DFT results

We ran PBEsol on TaRhNi₂ in P4/mmm and found that its incompressibility is 259 GPa.
When a substitutional fluorine impurity at the oxygen site (FO) in C₁₈H₁₅CrNO₃ in P1̄ (Wyck. 2i, x/a = 0.41, y/b = 0.1, z/c = 0.03) is calculated with r2SCAN+rVV10 with HSE06 band edges, the transition level ε(+1/0) measured from the VBM is 1.44 eV, the transition level ε(+1/0) measured down from the CBM is 2.53 eV, the transition level ε(0/-1) measured from the VBM is 3.51 eV and the transition level ε(0/-1) measured down from the CBM is 0.47 eV.
We ran r2SCAN on Ba₂CaSbO₆ in R3̄ and found that its volume scaling exponent of the magnetic moment is 0.27.
When Sr₂ZnSbP in Cmc2₁ is calculated with r2SCAN+rVV10, the average on-site IFC (Sr) is 66 N/m, the average on-site IFC (Zn) is 96 N/m, the average on-site IFC (Sb) is 97 N/m and the average on-site IFC (P) is 101 N/m.